Simulation summary

Calculations on tetragonal HfV$_2$O$_4$ in I4$_1$/amd with r²SCAN+D3(BJ) yield a net magnetic moment per formula unit of 0.00 μB.

Calculations on Ni3Sb2Se2 in C2/m with r2SCAN meta-GGA yield a net magnetic moment per formula unit of 0.00 μB.

Calculations on monoclinic Mg$_3$NbO$_5$ in C2/m with r2SCAN meta-GGA yield a net magnetic moment per formula unit of 0.00 μB.

With r²SCAN+rVV10, we obtain for BiCdO2Cl in P4mm a net magnetic moment per formula unit of 0.00 μB.

Calculations on V4Fe3W in Im-3m with SCAN (remark: doubtful; another spin order may be lower) yield a net magnetic moment per formula unit of 1.99 μB.

With r2SCAN meta-GGA, we obtain for tetragonal LuTaO$_4$ in I4$_1$/a a net magnetic moment per formula unit of 0.00 μB.

With r2SCAN meta-GGA, we obtain for ThMo2O8 in P4/mcc a net magnetic moment per formula unit of 0.00 μB.

With r2SCAN meta-GGA, we obtain for delta-TiH$_2$ a net magnetic moment per formula unit of 0.22 μB.

With r2SCAN meta-GGA, we obtain for monoclinic LiV$_2$O$_4$ in P2$_1$/m (remark: another spin order may be lower) a net magnetic moment per formula unit of 3.00 μB.

With PBE+U, we obtain for monoclinic K$_4$Ni$_2$VO$_6$ in C2/m (remark: another spin order may be lower) a net magnetic moment per formula unit of 1.00 μB.

Calculations on rhombohedral TmCuO$_3$ in R3c with r2SCAN meta-GGA (remark: 4f moments left out) yield a net magnetic moment per formula unit of 0.00 μB.

With HSEsol, we obtain for Cs2RuF6 in P-3m1 (remark: another spin order may be lower) a net magnetic moment per formula unit of 2.00 μB.